TiRu2OsAl2 (No. 123) | DFT (r2SCAN) | volume 13.7 Å³ per atom